{"formula": "La2WO5(O2)", "sg": "P3, no. 143", "xc": "r²SCAN+rVV10", "formation enthalpy [eV/atom]": -2.9}
{"formula": "ordered Pd3Ga0.5Al0.5", "sg": "Cmmm, no. 65", "xc": "DFT (r2SCAN)", "formation enthalpy [eV/atom]": -0.6}
{"formula": "Nb3Fe8Zn", "sg": "P3m1, no. 156", "xc": "DFT (r2SCAN)", "remark": "not the ground state; doubtful: it includes the strain energy of another functional's geometry", "formation enthalpy [eV/atom]": 0.1}
{"formula": "BiSc7In8Se16", "sg": "C2/m, no. 12", "xc": "HSEsol", "formation enthalpy [eV/atom]": -1.2}
{"formula": "ordered Mg0.5Zn0.5Pt", "sg": "I4/mmm, no. 139", "xc": "DFT (r2SCAN)", "formation enthalpy [eV/atom]": -0.8}
{"formula": "Te2SeO7", "sg": "Pmn21, no. 31", "xc": "HSE06+D3(BJ)", "remark": "doubtful: it includes the strain energy of another functional's geometry", "formation enthalpy [eV/atom]": -0.8}
{"formula": "CuInSn4", "sg": "C2/c, no. 15", "xc": "DFT (r2SCAN)", "formation enthalpy [eV/atom]": 0.1}
{"formula": "CaPbSeS", "sg": "P4mm, no. 99", "xc": "SevenNet-0 (machine-learned potential)", "formation enthalpy [eV/atom]": -1.3}